Calculated properties

compound	symmetry	theory	remark	result
EuTiCr3As5	Cm	r²SCAN	-	volume of the conventional unit cell 757.2 Å³; number of formula units Z 4
CuZr2	C2/m	HSE06	-	unit cell volume 235.6 Å³; number of formula units Z 4; volume per atom 19.63 Å³
Zr4Ti3NbGe4	I-42m	r²SCAN+SOC	-	cell volume (24 atoms) 437.9 Å³
Na2Ac2V3O10	I4mm	r²SCAN+U	-	conventional cell volume (Z = 2) 416.5 Å³
Sr2MgP2	Cmc21	HSE06	-	unit-cell volume (20 atoms) 536.8 Å³
InGa2AlP2As2	Cm	LDA	-	volume of the conventional unit cell (16 atoms) 355.5 Å³
FeCo2B4	Immm	HISS	doubtful	unit cell volume 107.7 Å³; number of atoms in the cell 14; volume per atom 7.695 Å³
LaLuAl2O6	R32	PBE	-	unit-cell volume (hexagonal axes, Z = 3) 321.7 Å³; volume per atom 10.72 Å³